{"compound": "cubic Cu3Fe4O12Y", "space_group": "Im-3", "system": "AFM ↑↑↓↓", "method": "mBEEF", "remark": "doubtful", "relative energy ΔE (FM start = 0) [meV per Fe atom]": -191.5}
{"compound": "tetragonal AlCuFe", "space_group": "P4/nmm", "system": "moments alternating up-down-up-down", "method": "DFT (r2SCAN)", "remark": "doubtful", "relative energy ΔE (FM start = 0) [meV per Fe atom]": 536.6}